Computed values

According to the study of a defect in HSE06 (with r2SCAN+rVV10's lattice and size correction), hydrogen at an interstitial site in tetragonal Cd2SnGeAs4 in I-4, no. 82 has a HSE06 formation energy of H_i⁺ at the VBM (H2 gas reference) of 0.94 eV.